Compound	Space group	Theory	Result
Ta7Mo	P4/mmm	EAM (force field)	volume of the unit cell 141.1 Å³; number of atoms in the cell 8
Li2HgO2	R-3m	r2SCAN	volume of the unit cell (hexagonal axes, 15 atoms) 185.7 Å³
half-Heusler TaCoSn	-	PBEsol	volume of the unit cell (12 atoms) 204.5 Å³; volume per atom 17.04 Å³
Ba3Sr2Ge3	Fmmm	r2SCAN	volume of the unit cell (Z = 8) 2305 Å³
Ti6Ga2O	Fm-3m	r2SCAN	volume of the unit cell 531.9 Å³; number of formula units Z 4
In3Al2GaN5As	Cm	PBEsol	volume of the unit cell (Z = 2) 351.4 Å³
Hf3NiPd3As4	Pm	r2SCAN	volume of the unit cell (11 atoms) 192.1 Å³
Rb2MgGeTe4	I-42m	r2SCAN	volume of the unit cell 574.6 Å³; number of formula units Z 2